According to r²SCANh, HfW2O8 (P2) has a theoretical band-gap energy of 4.30 eV.
At the PBE level, In2NAs (R3m) shows a theoretical band-gap energy of 0.00 eV.
At the LDA level, SnGeSb4Te8 (P2/m) (+1.5% [100] uniaxial strain, lateral dimensions fixed) (remark: doubtful: the gap is so narrow that the bands may be crossed or inverted) shows a theoretical band-gap energy of 0.10 eV.
At the HSE06 level, BiTlCs2Br6 (Fm-3m) shows a theoretical band-gap energy of 1.91 eV.
According to r²SCAN, Cr2YSi2 (I4/mmm) has a theoretical band-gap energy of 0.00 eV.
According to HSE06, W2HgSe4 (P-3m1) has a theoretical band-gap energy of 0.92 eV.
According to HSE06, Ge2RuI6 (R-3) has a theoretical band-gap energy of 2.04 eV.
Experimentally, unstrained LaMg (Pm-3m) has a band gap of 0 eV (a metal, no gap). At the r²SCAN level, CsCl-type LaMg ([001] axis strained uniaxially by +1%) shows a theoretical band-gap energy of 0.00 eV.
Measurements on AlSb (zincblende, F-43m) find a band gap of 1.63 eV. According to PBE0@PBE, wurtzite AlSb has a theoretical band-gap energy of 2.25 eV.
According to r²SCAN, AlTiRh2 (P4/mmm) has a theoretical band-gap energy of 0.00 eV.
According to r²SCAN+rVV10, Rb3SbO2Cl4 (P4/mbm) has a theoretical band-gap energy of 2.15 eV.
According to HSE06, CoTlF6 (P-1) has a theoretical band-gap energy of 3.74 eV.